DFT results

Q: What does r2SCAN+rVV10 give for Cs2 O5 S2 (P2$_1$/m, monoclinic)?
A: The unit cell volume is 352.8 Å³ and the number of atoms in the cell is 18.

Q: What does r2SCAN+rVV10 give for Be2 Cs2 O3 (R$\bar{3}$m, rhombohedral)?
A: The unit cell volume (hexagonal axes) is 386.4 Å³ and the number of atoms in the cell is 21.

Q: What does r2SCAN+rVV10 give for Cd1 In2 S4 (Fd$\bar{3}$m, cubic)?
A: The volume of the conventional unit cell is 1285 Å³ and the number of atoms in the cell is 56.

Task: estimate the r²SCAN result for Al1 Au1 Ge1 Se4 (I$\bar{4}$, tetragonal).
Answer: unit cell volume 349.5 Å³ and number of formula units Z 2

Q: What does BEEF-vdW give for Ta2Si (P4/nmm)?
A: The unit cell volume is 100.1 Å³, the number of formula units Z is 2 and the volume per atom is 16.69 Å³.

Task: estimate the r2SCAN+rVV10 result for Ag1 Sb5 Te4 (R$\bar{3}$m, rhombohedral).
Answer: conventional cell volume (hexagonal axes, 30 atoms) 874.8 Å³ and volume per atom 29.16 Å³

Task: estimate the r²SCAN result for Fe2 Ge2 Ru1 Tc3 (P$\bar{4}$m2, tetragonal).
Answer: unit cell volume (8 atoms) 106.9 Å³

Q: What does PBE0+SOC give for Ge3SnS2Se2 (Cmmm)?
A: The unit cell volume is 356.3 Å³, the number of formula units Z is 2 and the volume per atom is 22.27 Å³.

Task: estimate the PET-OMAD-S (machine-learned potential) result for Pt3Zn3AlSn (Amm2).
Answer: volume of the conventional unit cell 243.6 Å³, number of formula units Z 2 and volume per atom 15.22 Å³

Q: What does RPBE give for B2 ScPt (Pm-3m)?
A: The conventional cell volume (2 atoms) is 36.82 Å³.

Q: What does r2SCAN+rVV10 give for K3 Pa2 Te6 Tl1 (C2/m, monoclinic)?
A: The cell volume is 903.6 Å³ and the number of atoms in the cell is 24.

Task: estimate the r²SCAN result for Ba1 Cu2 Hf1 Te4 (I222, orthorhombic).
Answer: cell volume V 535.7 Å³ and number of formula units Z 2

Task: estimate the r²SCAN result for Al4 As2 N1 Sb1 (R3m, rhombohedral).
Answer: unit cell volume (hexagonal axes) 504.1 Å³ and number of formula units Z 3

Q: What does r2SCAN+rVV10 give for Ba1 P2 Pd1 (Cmcm, orthorhombic)?
A: The cell volume is 377.3 Å³ and the number of formula units Z is 4.

Task: estimate the r2SCAN+rVV10 result for CdSb2 (I4122).
Answer: unit cell volume (Z = 4) 377.3 Å³

Task: estimate the r²SCAN result for Ge1 Si3 Sn3 (Cm, monoclinic).
Answer: volume of the conventional unit cell (Z = 4) 735.5 Å³

Task: estimate the GGA-PBEsol result for TaRuC2 (P-6).
Answer: unit cell volume 132.3 Å³, number of formula units Z 3 and volume per atom 11.03 Å³

Task: estimate the PBEsol+U result for O2 Ti1 (Fd$\bar{3}$m, cubic).
Answer: volume of the conventional unit cell 587.8 Å³, number of atoms in the cell 24 and volume per atom 24.49 Å³

Task: estimate the r²SCAN result for distorted antiperovskite Ca$_3$AsN.
Answer: volume of the conventional unit cell (20 atoms) 426.6 Å³ and volume per atom 21.33 Å³

Q: What does rev-vdW-DF2 give for Mg1 O2 Sn1 (P4mm, tetragonal)?
A: The unit cell volume (Z = 1) is 71.81 Å³.

Q: What does TM give for stishovite (SiO2) (P42/mnm)?
A: The unit-cell volume (Z = 2) is 47.15 Å³.

Q: What does PBEsol+D3 give for MgBeSi2As4 (I-4)?
A: The unit cell volume (16 atoms) is 330.9 Å³.

Task: estimate the rVV10 result for CaCu2Sn2 (C2/m).
Answer: conventional cell volume (Z = 2) 221.5 Å³

Task: estimate the HSE result for Lu1 Na1 Te2 (R$\bar{3}$m, rhombohedral).
Answer: volume of the conventional unit cell (hexagonal axes, Z = 3) 370.1 Å³ and volume per atom 30.84 Å³

Q: What does MS0 give for C2 Hf3 N2 Ta1 (P4/mmm, tetragonal)?
A: The cell volume is 92.22 Å³ and the number of formula units Z is 1.

Task: estimate the AM05 result for Hf1 Ni1 Zn1 (I4mm, tetragonal).
Answer: unit cell volume (Z = 2) 88.33 Å³

Task: estimate the GGA-PBEsol result for Ca1 Cu1 La2 (P4/mmm, tetragonal).
Answer: volume of the unit cell (4 atoms) 123.7 Å³

Q: What does HSE give for InGa3N4 (Pm)?
A: The volume of the unit cell is 98.62 Å³ and the number of atoms in the cell is 8.

Q: What does GGA-PBE give for AgBrCl4 (C2221)?
A: The unit-cell volume is 948.0 Å³ and the number of atoms in the cell is 24.

Task: estimate the r²SCAN result for Ca2NiScPO3 (P4/nmm).
Answer: cell volume 227.4 Å³, number of atoms in the cell 16 and volume per atom 14.21 Å³

Task: estimate the GGA-PBE result for Ca2GeO4 (Pbam).
Answer: unit cell volume 171.3 Å³, number of atoms in the cell 14 and volume per atom 12.24 Å³

Q: What does EAM (force field) give for PtAg (P4/mmm)?
A: The unit cell volume is 95.11 Å³, the number of formula units Z is 3 and the volume per atom is 15.85 Å³.